DFT results

Ba2CaZnO4 (Cmmm) / DFT-r2SCAN / average distance between Ba and its 6 nearest neighbours 2.670 Å